Calculated properties

At the r2SCAN level, LiGaS2 (space group I-42d) shows a unit-cell volume (Z = 4) of 319.7 Å³. At the CHGNet 0.3.0 (machine-learned potential) level, wurtzite ZnSe (space group #186) shows a conventional cell volume of 94.87 Å³ and a number of atoms in the cell of 4. According to PBEsol, Mg3La3Sc3Cd2In (space group #44) has a unit-cell volume (24 atoms) of 615.4 Å³ and a volume per atom of 25.64 Å³. According to PET-OMat-S (machine-learned potential), Zr3CrSe6 (space group R-3) has a unit cell volume (hexagonal axes) of 671.0 Å³ and a number of formula units Z of 3. At the r2SCAN level, Mg2CoRuP2 (space group Ibam) shows a unit cell volume (24 atoms) of 353.5 Å³. According to r²SCAN+rVV10, ScGaSb2Te6 (space group R3m) has a unit cell volume (hexagonal axes, 30 atoms) of 916.8 Å³. According to PET-OMAD-S (machine-learned potential), Cd3SSe2 (space group #156) has a cell volume of 323.8 Å³ and a number of atoms in the cell of 12. At the LDA level, NbRuPtAl (space group #99) shows a cell volume V of 58.09 Å³, a number of atoms in the cell of 4 and a volume per atom of 14.52 Å³. According to PET-MAD-S 1.6 (machine-learned potential), BeHg3Te4 (space group #215) has a volume of the conventional unit cell of 254.2 Å³ and a number of atoms in the cell of 8. According to r2SCAN, Zn3SSe2 (space group #119) has a unit cell volume (Z = 2) of 259.4 Å³ and a volume per atom of 21.62 Å³. At the r²SCAN+U+rVV10 level, WI3 (space group #193) shows a volume of the conventional unit cell (8 atoms) of 297.8 Å³ and a volume per atom of 37.22 Å³. According to PBEsol, Sb2S3 (space group #43) has a unit-cell volume (Z = 8) of 1048 Å³ and a volume per atom of 26.20 Å³. At the r2SCAN level, Zr3TlS (space group #63) shows a volume of the unit cell (Z = 4) of 424.8 Å³ and a volume per atom of 21.24 Å³. According to PBEsol, Mg4LaAl3 (space group #123) has a unit cell volume (Z = 1) of 189.1 Å³. At the SG4 level, Sc3GeS2 (space group #164) shows a cell volume of 108.7 Å³ and a number of atoms in the cell of 6. According to r²SCAN+rVV10, MgTi3N4 (space group #139) has a unit cell volume (Z = 2) of 151.0 Å³. According to r2SCAN, LiTlMoF6 (space group #149) has a volume of the conventional unit cell (9 atoms) of 148.4 Å³. At the r²SCAN+rVV10 level, RbY5Te14 (space group #11) shows a unit cell volume (Z = 2) of 1298 Å³. According to LDA, LiPdIn2 (space group #225) has a cell volume of 267.1 Å³ and a number of atoms in the cell of 16. At the r2SCAN level, LaLuO3 (space group #148) shows a volume of the conventional unit cell (hexagonal axes) of 464.9 Å³ and a number of formula units Z of 6. According to HISS, HgSnBiAs (space group I212121) has a unit cell volume of 516.2 Å³ and a number of atoms in the cell of 16. At the r2SCAN level, MnRhAs (space group #189) shows a unit cell volume (Z = 3) of 135.1 Å³. At the PBEsol level, Ba2HgO3 (space group #166) shows a cell volume (hexagonal axes) of 398.8 Å³, a number of formula units Z of 3 and a volume per atom of 22.16 Å³. According to r²SCAN+rVV10, C8H4F3N (space group #14) has a volume of the conventional unit cell (Z = 4) of 680.3 Å³ and a volume per atom of 10.63 Å³.